| Crystal | Symmetry | Functional | Result |
|---|---|---|---|
| intermetallic CoPd2Sn6 | No. 14 | r²SCAN | energy above the convex hull 114 meV atom⁻¹; atomisation energy per atom 3.72 eV per atom; total DOS at the Fermi energy 0.44 per eV per atom; unenhanced Sommerfeld coefficient γ 9.36 mJ/(mol K²); theoretical density 8.55 g/cm³; formation energy with SOC -0.107 eV per atom |
| Ba4NS | No. 12 | r2SCAN+rVV10 | energy above the convex hull 93 meV atom⁻¹; atomisation energy per atom 3.84 eV per atom; total DOS at the Fermi energy 0.69 per eV per atom; unenhanced Sommerfeld coefficient γ 9.84 mJ/(mol K²); theoretical density 4.20 g/cm³ |
| InCrBr2F | P4/mmm | r2SCAN+U+rVV10 | energy above the convex hull 26 meV atom⁻¹; total DOS at the Fermi energy 0.08 per eV per atom; unenhanced Sommerfeld coefficient γ 1.00 mJ/(mol K²); theoretical density 4.92 g/cm³ |
| sodium thorium protactinium telluride Na3ThPa2Te6 | No. 2 | r2SCAN+rVV10 | energy above the convex hull 35 meV atom⁻¹; atomisation energy per atom 4.35 eV per atom; total DOS at the Fermi energy 0.26 per eV per atom; unenhanced Sommerfeld coefficient γ 7.3 mJ/(mol K²); theoretical density 6.67 g/cm³; formation energy with SOC -1.132 eV per atom |
| Sc6Ag3Zn | P21/m | r²SCAN | energy above the convex hull 51 meV atom⁻¹; atomisation energy per atom 3.63 eV per atom; total DOS at the Fermi energy 0.79 per eV per atom; unenhanced Sommerfeld coefficient γ 18.6 mJ/(mol K²); theoretical density 5.34 g/cm³ |
| barium zinc iron oxide Ba3ZnFe2O9 | No. 164 | r2SCAN+U | energy above the convex hull 84 meV atom⁻¹; total DOS at the Fermi energy 0.35 per eV per atom; unenhanced Sommerfeld coefficient γ 12.4 mJ/(mol K²); theoretical density 6.47 g/cm³ |
| Ba2GaTeSe5 | No. 36 | r2SCAN+rVV10 | energy above the convex hull 73 meV atom⁻¹; atomisation energy per atom 3.87 eV per atom; total DOS at the Fermi energy 0.06 per eV per atom; unenhanced Sommerfeld coefficient γ 1.35 mJ/(mol K²); theoretical density 5.42 g/cm³; formation energy with SOC -1.256 eV per atom |
| intermetallic CaY3Ir | No. 11 | r²SCAN | energy above the convex hull 48 meV atom⁻¹; atomisation energy per atom 4.75 eV per atom; total DOS at the Fermi energy 0.84 per eV per atom; unenhanced Sommerfeld coefficient γ 9.85 mJ/(mol K²); theoretical density 5.43 g/cm³; formation energy with SOC -0.424 eV per atom |
| Mg8Zn | I4/mmm | r²SCAN | energy above the convex hull 42 meV atom⁻¹; atomisation energy per atom 1.67 eV per atom; total DOS at the Fermi energy 0.40 per eV per atom; unenhanced Sommerfeld coefficient γ 8.55 mJ/(mol K²); theoretical density 2.24 g/cm³ |
| Sr3Cu4Ge4 | Immm | r²SCAN | energy above the convex hull 30 meV atom⁻¹; atomisation energy per atom 3.75 eV per atom; total DOS at the Fermi energy 0.40 per eV per atom; unenhanced Sommerfeld coefficient γ 10.4 mJ/(mol K²); theoretical density 5.84 g/cm³ |
| magnesium iron iridium oxide MgFeIrO6 | No. 163 | r2SCAN+U | energy above the convex hull 122 meV atom⁻¹; total DOS at the Fermi energy 0.28 per eV per atom; unenhanced Sommerfeld coefficient γ 5.94 mJ/(mol K²); theoretical density 6.58 g/cm³; formation energy with SOC -1.431 eV per atom |
| intermetallic Sc5Rh2Pt | No. 140 | r²SCAN | energy above the convex hull 59 meV atom⁻¹; atomisation energy per atom 5.47 eV per atom; total DOS at the Fermi energy 0.89 per eV per atom; unenhanced Sommerfeld coefficient γ 16.72 mJ/(mol K²); theoretical density 6.69 g/cm³; formation energy with SOC -0.877 eV per atom |